Compound	Symmetry	Case	Method	Remark	Result	measured
K2LuScS4	P-3m1	-	HSE06	-	calculated direct gap Eg^dir 3.74 eV; crystal density 3.69 g cm⁻³; E_compound − E_competing phases 10 meV atom⁻¹	-
KPrS2	R-3m	-	HSEsol	4f levels left out	calculated direct gap Eg^dir 3.51 eV	-
RbAu2Br5Cl2	C2/c	-	HSE06	-	calculated direct gap Eg^dir 1.65 eV	-
AgScTe2	R-3m	-	HSE06	-	calculated direct gap Eg^dir 1.72 eV	-
CaLa2ZrO6	P21/c	-	r2SCANh	-	calculated direct gap Eg^dir 5.87 eV; crystal density 5.77 g cm⁻³; E_compound − E_competing phases -1 meV atom⁻¹	-
Sr2BiAlO6	R-3	-	HSE06	-	calculated direct gap Eg^dir 2.28 eV	-
CuGe2P3	Cc	-	HSE06	-	calculated direct gap Eg^dir 1.07 eV; crystal density 4.34 g cm⁻³; E_compound − E_competing phases -23 meV atom⁻¹	CuGe2P3 (E1, F-43m): optical gap 0.9 eV (powder, 300 K, diffuse reflection); CuGe2P3 (phase not stated): density 4.318 g/cm³
Na2Bi2Al3F17	P-1	no spin	r2SCAN+rVV10	-	calculated direct gap Eg^dir 5.07 eV	-